Computed values

crystal, space group, functional, result
Ti5Fe4Al intermetallic, "P4/mmm, #123", DFT-r2SCAN, Al-site Vzz -0.63 ×10²¹ V/m²; ηQ(Al) 0.00; magnitude of the Al quadrupole coupling constant 2.24 MHz; highest ν_NQR(Al) 0.673 MHz
Ca2LaCu2Zn2Si4, "Immm, #71", DFT-r2SCAN, Zn-site Vzz -2.38 ×10²¹ V/m²; ηQ(Zn) 0.38; magnitude of the Zn quadrupole coupling constant 7.02 MHz; highest ν_NQR(Zn) 2.05 MHz
ZnInCrS4 (zinc indium chromium sulfide), "Imma, #74", DFT-r2SCAN, Zn-site Vzz 0.25 ×10²¹ V/m²; ηQ(Zn) 0.95; magnitude of the Zn quadrupole coupling constant 0.724 MHz; highest ν_NQR(Zn) 0.193 MHz; In-site Vzz 3.08 ×10²¹ V/m²; ηQ(In) 0.02
Y8CAs3Te3, R-3m, r²SCAN+rVV10, Te-site Vzz 4.18 ×10²¹ V/m²; ηQ(Te) 0.44
Sc2Zr4Ti intermetallic, "R3m, #160", DFT-r2SCAN, Ti-site Vzz 2.02 ×10²¹ V/m²; ηQ(Ti) 0.00; magnitude of the Ti quadrupole coupling constant 12.1 MHz; highest ν_NQR(Ti) 2.59 MHz
TlAcTeO6, "P-31c, #163", DFT-r2SCAN, O-site Vzz 9.89 ×10²¹ V/m²; ηQ(O) 0.79; magnitude of the O quadrupole coupling constant 6.12 MHz; highest ν_NQR(O) 1.68 MHz
C13H11ClN2O2, P21, r²SCAN+rVV10, Cl-site Vzz 34.1 ×10²¹ V/m²; ηQ(Cl) 0.13; magnitude of the Cl quadrupole coupling constant 67.3 MHz; highest ν_NQR(Cl) 33.7 MHz
Li4MnV3(PO4)4, "Pm, #6", r²SCAN+U, Mn-site Vzz 3.39 ×10²¹ V/m²; ηQ(Mn) 0.24; magnitude of the Mn quadrupole coupling constant 27.0 MHz; highest ν_NQR(Mn) 8.02 MHz
Y2CoNi3, R-3m, DFT-r2SCAN, Y-site Vzz 1.24 ×10²¹ V/m²; ηQ(Y) 0.07; Ni-site Vzz -3.16 ×10²¹ V/m²; ηQ(Ni) 0.16; magnitude of the Ni quadrupole coupling constant 12.4 MHz; highest ν_NQR(Ni) 6.21 MHz
RhGe (rhodium germanide), "P2_1/c, #14", DFT-r2SCAN, Rh-site Vzz 3.95 ×10²¹ V/m²; ηQ(Rh) 0.74; Ge-site Vzz -8.36 ×10²¹ V/m²; ηQ(Ge) 0.82; magnitude of the Ge quadrupole coupling constant 39.6 MHz; highest ν_NQR(Ge) 6.23 MHz
W2Mo, C2/m, DFT-r2SCAN, Mo-site Vzz 0.93 ×10²¹ V/m²; ηQ(Mo) 0.02; magnitude of the Mo quadrupole coupling constant 0.493 MHz; highest ν_NQR(Mo) 0.148 MHz
Mg3Ni2In4 intermetallic, "C2/m, #12", DFT-r2SCAN, Ni-site Vzz -2.71 ×10²¹ V/m²; ηQ(Ni) 0.54; magnitude of the Ni quadrupole coupling constant 10.6 MHz; highest ν_NQR(Ni) 5.56 MHz